Calculated properties

When conduction-band electrons in Sc6TeO12 [R-3, No. 148] is calculated with HSE06 with spin–orbit coupling, the 600 K Seebeck coefficient when doped to 1e+18 carriers per cubic centimeter is -678 uV/K, the 600 K Seebeck coefficient when doped to 1e+19 carriers per cubic centimeter is -480 uV/K, the 600 K Seebeck coefficient when doped to 1e+20 carriers per cubic centimeter is -286 uV/K and the 600 K Seebeck coefficient when doped to 1e+21 carriers per cubic centimeter is -113 uV/K.
We ran r²SCAN with spin–orbit coupling on holes in 4H-SnS2 and found that its 600 K Seebeck coefficient when doped to 1e+18 carriers per cubic centimeter is 787 uV/K, its 600 K Seebeck coefficient when doped to 1e+19 carriers per cubic centimeter is 588 uV/K, its 600 K Seebeck coefficient when doped to 1e+20 carriers per cubic centimeter is 391 uV/K and its 600 K Seebeck coefficient when doped to 1e+21 carriers per cubic centimeter is 202 uV/K.